Calculated properties

- Rb3TiCl6 (R-3): HSE ρ_calc 2.613 g cm⁻³, nearest-neighbor distance averaged over all atoms 2.698 Å, lattice constant a 7.947 Å, lattice parameter c 18.02 Å, Rb–neighbour distance averaged over the 6 closest atoms 3.333 Å